| compound | space group | system | theory | result |
|---|---|---|---|---|
| orthorhombic RhTi3(0 0 1) surface | Cmcm, no. 63 | film 13.1 angstroms in thickness | r²SCAN | surface energy γ 2.19 J/m² |
| Mg3Mn3O4(BO3)2 | P1 | - | r²SCAN+U | hole effective mass along the a axis 2.4 m₀; hole effective mass perpendicular to the ac plane 8.6 m₀ |